Simulation summary

When FeHfZn<sub>2</sub> [Pnma, #62] is calculated with r²SCAN, the volume of the unit cell is 722.4 Å³ and the number of atoms in the cell is 48. We ran r²SCAN on ScTi5Ga6 [C2/m] and found that its volume of the unit cell is 383.5 Å³ and its number of atoms in the cell is 24. We ran HSE06 on Cu7AgO4 [C2/m] and found that its volume of the unit cell is 356.9 Å³ and its number of atoms in the cell is 24. We ran SevenNet-0 (machine-learned potential) on alpha-aluminum trifluoride [R-3c, #167] and found that its volume of the unit cell (hexagonal axes, 24 atoms) is 278.1 Å³. When BBaKO<sub>8</sub>P<sub>2</sub> [Cc, #9] is calculated with r²SCAN, the volume of the unit cell (52 atoms) is 747.2 Å³. When Be<sub>2</sub>LaSi<sub>2</sub>Th [P-3m1, #164] is calculated with r²SCAN, the volume of the unit cell is 118.8 Å³ and the number of atoms in the cell is 6. When AlB<sub>3</sub>N<sub>4</sub> [Imm2, #44] is calculated with r2SCAN+D3(BJ), the volume of the unit cell is 321.8 Å³, the number of formula units Z is 4 and the volume per atom is 10.06 Å³. We ran PET-OMat-S (machine-learned potential) on Co<sub>2</sub>Nb [Fd-3m, #227] and found that its volume of the unit cell is 303.5 Å³, its number of atoms in the cell is 24 and its volume per atom is 12.65 Å³.